Computed values

r²SCAN predicts that monoclinic Mn₂Hf₂ZrS₈ [C2, No. 5] has a volume of the conventional unit cell of 558.2 Å³ and a number of atoms in the cell of 26.
HSE predicts that monoclinic Mg₃S₂Se [Cc, No. 9] has a volume of the conventional unit cell of 572.6 Å³ and a number of atoms in the cell of 24.
GGA-PBE gives tetragonal Ca₄Bi₂As [I4/mcm, No. 140] a volume of the conventional unit cell (Z = 4) of 868.3 Å³ and a volume per atom of 31.01 Å³.
r2SCAN+rVV10 predicts that trigonal ZnSnS₂Cl₂ [P-3m1, No. 164] has a volume of the conventional unit cell (6 atoms) of 133.6 Å³ and a volume per atom of 22.26 Å³.
GGA-PBE predicts that Mo5Si2P [Fmmm] has a volume of the conventional unit cell of 911.4 Å³ and a number of atoms in the cell of 64.
r²SCAN gives monoclinic Ga₄SnO₈ [C2/m, No. 12] a volume of the conventional unit cell of 300.3 Å³ and a number of atoms in the cell of 26.
r²SCAN predicts that monoclinic LaNbO₄ [P2/c, No. 13] has a volume of the conventional unit cell of 165.5 Å³ and a number of atoms in the cell of 12.
r²SCAN predicts that orthorhombic Rh₃PtB₄ [C222, No. 21] has a volume of the conventional unit cell of 210.0 Å³ and a number of formula units Z of 2.
r²SCAN predicts that orthorhombic Li₃BiF₆ [Pmn2₁, No. 31] has a volume of the conventional unit cell (20 atoms) of 221.2 Å³.
r²SCAN predicts that orthorhombic LaAg₂Zn₅ [Immm, No. 71] has a volume of the conventional unit cell of 300.5 Å³ and a number of formula units Z of 2.
SevenNet-l3i5 (machine-learned potential) gives trigonal LaYCN₂O₂ [P3m1, No. 156] a volume of the conventional unit cell (Z = 1) of 108.7 Å³ and a volume per atom of 15.53 Å³.
MACE-MPA-0 (machine-learned potential) gives tetragonal Hf₂GeAs₃ [P-4m2, No. 115] a volume of the conventional unit cell (6 atoms) of 111.7 Å³ and a volume per atom of 18.61 Å³.